| Crystal | Symmetry | System | Method | Remark | Result | lab value |
|---|---|---|---|---|---|---|
| Pd5SnSe2 | I4/mmm | - | r²SCAN+rVV10 | - | bulk modulus 62 GPa | - |
| Nb3MoN4 | P-6m2 | - | PET-OMat-S (machine-learned potential) | - | shear modulus (Hill average) 165.9 GPa; Young's modulus (Hill average) 424.4 GPa; elastic constant C11 523.8 GPa; elastic constant C12 229.9 GPa; elastic constant C13 198.4 GPa; elastic constant C33 579.2 GPa | - |
| rhombohedral AlF3 | - | - | HSE06 | - | calculated least direct gap 10.53 eV | band gap = 11.0 eV (approximate value) |
| BaAg2Te2 | P-3m1 | - | PBEsol | - | lowest optical phonon at the zone centre (negative if imaginary) 30.00 cm⁻¹ | - |
| BaGa4O8Sr | F-43m, no. 216 | - | r2SCAN | doubtful: the cell and its end members may not have kept one structure | energy of mixing from SrGa2O4 and BaGa2O4 in the Fd-3m structure 6.007 meV/atom | - |
| BaSrF2 | C2/m | - | PET-MAD-S 1.6 (machine-learned potential) | - | volume 28 Å³ per atom | - |
| Ca2Ni5Si4 | Fmmm, no. 69 | - | r2SCAN | - | interband ε2 (3 eV) 9.1; interband ε2 (5 eV) 7.7 | - |
| InZr3 | Pm-3m, no. 221 | - | r2SCAN | - | density 7.25 g/cm³; cohesive energy 5.17 eV/atom; states at Fermi level 0.705 per eV per atom | - |
| Cl6LiMnTl | P312, no. 149 | - | r²SCAN+U+rVV10 | - | nearest neighbours (Li–Cl) 2.52 Å; nearest neighbours (Mn–Cl) 2.52 Å; nearest neighbours (Tl–Cl) 2.62 Å | - |
| Co2Fe3Nb(PO4)6 | R3 | - | r²SCAN+U | - | field gradient Vzz (Nb) -1.01 ×10²¹ V/m²; field gradient's asymmetry (Nb) 0.35; quadrupole coupling size (Nb) 7.78 MHz; highest NQR line (Nb) 1.28 MHz | - |
| AgAl11O17 | Cmcm, no. 63 | - | r2SCAN | - | volume 11 Å³ per atom | - |
| C3Ti2Zr | P-3m1, no. 164 | - | PBEsol+DMFT at 600 K with a fixed double counting, paramagnetic | - | paramagnet's gap by DMFT 0.0 eV; mass enhancement by DMFT 1.03; electronic heat capacity coefficient γ by DMFT, per formula unit 2.2 mJ/(mol K²); largest instantaneous local moment along one axis by DMFT 1.48 μB; paramagnet's largest lasting local moment along one axis by DMFT 0.03 μB | - |
| CrMo2O6 | P4_2/mnm, no. 136 | - | r²SCAN+U | - | largest atomic moment 2.45 μB; magnetisation 0.71 T; lead of parallel spins over the best other order 31 meV per magnetic atom | - |
| Bi4LiO14Ta3 | C2/c, no. 15 | - | PBEsol | - | lowest optical phonon at the zone centre (negative if imaginary) 46.22 cm⁻¹; mean electronic relative permittivity 6.160; long-wavelength refractive index (mean over directions) 2.482 | - |
| CaInK2Sb2 | Ibam, no. 72 | - | r²SCAN+rVV10 | - | wavelength (dip in reflectance) 510 nm; reflectance (dip in reflectance) 30 % | - |
| cubic AsB | - | C–vacancy complex (C(As)–v(B)) | HSE06 | - | binding energy (positive if they attract) (Fermi level at the valence band's top) 1.00 eV; binding energy (positive if they attract) (Fermi level at mid-gap) 0.25 eV; binding energy (positive if they attract) (Fermi level at the conduction band's bottom) -0.65 eV; binding energy (positive if they attract) (between neutral defects) 1.00 eV | - |
| Ba2N2Zn | I4/mmm, no. 139 | - | r2SCAN | - | net magnetic moment 0.0 μB per atom | - |
| Pd7Pt5 | Cm, no. 8 | - | EAM (force field) | without LO-TO splitting | highest zone-center phonon frequency 206 cm⁻¹ | - |
| Na6Si3OS8 | P21/c | - | rev-vdW-DF2 | - | formation energy -1.2 eV per atom | - |
| Hf5Sn3/AlN(000-1) Schottky contact | - | - | r2SCAN | - | interface energy 1.86 J/m² | - |
| NaCoCl4 | P-1 | - | HSE06 | - | calculated least direct gap 2.35 eV | - |
| YCuPb | P63mc | - | r2SCAN | - | field gradient Vzz (Y) -1.37 ×10²¹ V/m²; field gradient's asymmetry (Y) 0.00; field gradient Vzz (Cu) 0.01 ×10²¹ V/m²; field gradient Vzz (Pb) 15.7 ×10²¹ V/m²; field gradient's asymmetry (Pb) 0.00 | - |
| AsCaRh | P2_13, no. 198 | at 6 GPa | vdW-DF-cx | - | calculated band gap 0.0 eV | - |
| H4K2Mn3O12P4 | R-3m, no. 166 | - | r²SCAN+U | - | energy above hull 0.0 meV/atom; density 3.10 g/cm³ | - |
| Ir2NiRh | Pmm2, no. 25 | - | r2SCAN | - | elastic constant (C44) 190 GPa; elastic constant (C55) 106 GPa; elastic constant (C66) 237 GPa | - |
| B4CuEr2O10 | P2_1/c, no. 14 | - | r2SCAN | - | electron mass (at 17° from [101]) 11 m_e; electron mass (along b) 22 m_e; electron mass (at 20° from [10−1]) 26 m_e | - |
| Ba2MgO6Pt | Fm-3m, no. 225 | - | r2SCAN | - | states at the Fermi level per eV per atom of its element (Ba 5d) 0.063; states at the Fermi level per eV per atom of its element (Pt 5d) 0.88; states at the Fermi level per eV per atom of its element (O 2p) 0.29 | - |
| AlInNi2Pt2Ti2 | P-4m2, no. 115 | at 9 GPa | r2SCAN | doubtful: two programs disagree under PBEsol | longest distance from Pt to its first shell of neighbours 2.949 Å | - |
| La2O6PdZn | P2_1/c, no. 14 | at 300 K | r2SCAN | - | lattice thermal conductivity 3.9 W/(m K); isotopically pure lattice thermal conductivity 3.9 W/(m K); lattice thermal conductivity in 100 nm grains 2.8 W/(m K); lattice thermal diffusivity 1.4 mm²/s; isochoric heat capacity 2.72 MJ/(m³ K); heat capacity weighted anharmonic linewidth percent of frequency 2.8 | - |
| NiRh4Ru | Pmmm, no. 47 | - | r2SCAN | - | formation energy 0.0 eV per atom | - |
| AsBe2P3Sn2 | C2, no. 5 | - | r2SCAN | - | energy above hull 6 meV/atom; cohesive energy 3.68 eV/atom; density 4.30 g/cm³; formation energy with spin-orbit coupling -0.281 eV/atom | - |
| AlLu4NO8Si | P2_1/c, no. 14 | - | BLYP | - | calculated band gap 3.8 eV | - |